## Sr<sub>3</sub>Al<sub>2</sub> (#65)
DFT (r2SCAN) results
reflectance at a wavelength of 450 nm: 52 %
reflectance at a wavelength of 550 nm: 50 %
reflectance at a wavelength of 633 nm: 51 %
reflectance at a wavelength of 650 nm: 52 %

## Ni5O8 (R-3m), temperature: 300
r²SCAN+U results
Γ<sub>4ph</sub>/Γ<sub>total</sub> of heat-carrying phonons at 300 K (r2SCAN+U, BTE): 2.9 %
phonon mean free path at 50% cumulative lattice thermal conductivity at 300 K (BTE, r2SCAN+U): 79.6 nm